DFT results

At the r2SCAN+rVV10 shifted to the HSE06 gap level, C18F16 (space group P-1) shows a refractive index (589 nm, 40° from c) of 1.58, a refractive index at 589 nm in a direction 35° from the a axis of 1.71 and a refractive index for 589 nm light polarised at an angle of 43° to the b-axis of 1.93. According to r2SCAN + spin-orbit coupling, mobile electrons in In2O3 (space group Pbca) has a (S²σ/τ)_max at T = 300 K of 1.7 ×10¹⁰ W/(m K² s), a (S²σ/τ)_max at T = 600 K of 5.0 ×10¹⁰ W/(m K² s) and a (S²σ/τ)_max at T = 900 K of 9.0 ×10¹⁰ W/(m K² s). According to r2SCAN, KNa2P (space group Fm-3m) has a direction-averaged hole mass m_h (harmonic mean) of 0.428 m_e. According to r2SCAN, Ce2TiReN6 (space group P2_1/c) has a rhenium 5d occupation number per atom of 4.2, a normalized first moment of the occupied Re 5d projected density of states about E_F of -5.29 eV, a nitrogen 2p occupation number per atom of 3.9 and a normalized first moment of the occupied N 2p projected density of states about E_F of -3.58 eV. According to r2SCAN+D3(BJ), Zr3SeS5 (space group R3) (+1% biaxial strain in the (0001) plane, other dimensions held) has a lowest zone-center optical phonon frequency (negative if imaginary) of 64.63 cm^-1. At the r2SCAN level, CuAu6Sn (space group C2/m) shows a Cu 3d partial density of states at the Fermi level per eV per Cu atom of 0.079, an Au 5d partial density of states at the Fermi level per eV per Au atom of 0.078, a Sn 5s partial density of states at the Fermi level per eV per Sn atom of 0.087 and a Sn 5p partial density of states at the Fermi level per eV per Sn atom of 0.45. According to r2SCAN+rVV10, Cu3P2S8 (space group P-3m1) has a Fermi-level density of states of 0.039 per eV per atom. At the r2SCAN level, TaCuZnGa (space group Pmmm) (remark: metallic, and in good metals electrons carry most of the heat) shows a bulk modulus divided by modulus of rigidity of 1.90, a longitudinal wave speed c_L of 4.98 km/s, a v_t of 2.77 km/s, a v_m of 3.09 km/s, a θ_D of 378 K and a minimum phonon thermal conductivity of 0.99 W/mK. At the PET-OMat-S (machine-learned potential) level, the (11-20) face of Cd2HgSSe2 (space group P3m1) (6.4 Å film) shows a surface energy of 0.26 J m⁻². According to DD-RSH-CAM, AlPS2TeSe (space group P1) (1 + 1 superlattice) has a theoretical band gap of 2.38 eV. According to r2SCAN, Bi3O4At (space group P4/mmm) has a d_NN(Bi–O) of 2.26 angstrom and a d_NN(Bi–At) of 3.73 angstrom. At the r2SCAN level, a neutral rhodium vacancy in Mg2Rh5AlB2 (space group P4/mbm) (site 8j at 0.07 0.21 0.5, Rh-rich) shows a formation energy without structural relaxation of 2.72 eV and a net magnetic moment change Δμ of 0.0 Bohr magnetons. At the r2SCAN level, Y11Au4In9 (space group Cmmm) shows a net μ_spin (SOC) of 0.53 μB per formula unit. According to r2SCAN, PrRh6Ge4 (space group P-6m2) has a bulk modulus B_0 of 192 GPa. According to r2SCAN, KNa3WO5 (space group C2/m) has a vibrational contribution to the free energy at 50 K of 58 meV atom⁻¹, a vibrational contribution to the free energy at 100 K of 56 meV atom⁻¹, a vibrational contribution to the free energy at 200 K of 44 meV atom⁻¹, a vibrational contribution to the free energy at 298 K of 24 meV atom⁻¹, a vibrational contribution to the free energy at 600 K of -76 meV atom⁻¹ and a vibrational contribution to the free energy at 1000 K of -263 meV atom⁻¹. At the r2SCAN with HSE06 band edges level, silicon on the boron site in BiSc(BO3)2 (space group R-3) shows a ZPL (h⁺ capture at q = -1) of 2.94 eV, an avg. phonon energy (h⁺ capture at q = -1) of 55 meV and a PL FWHM (300 K, hole capture, initial charge -1) of 0.76 eV.